{"compound": "Zn3BeSe4", "space_group": "P-43m", "method": "r2SCAN", "Fröhlich effective mass for holes [mₑ]": 0.78, "electron effective mass in the Fröhlich model [mₑ]": 0.16}
{"compound": "AgCuCdSiSe4", "space_group": "I-4", "method": "r2SCAN", "Fröhlich effective mass for holes [mₑ]": 0.62, "electron effective mass in the Fröhlich model [mₑ]": 0.11}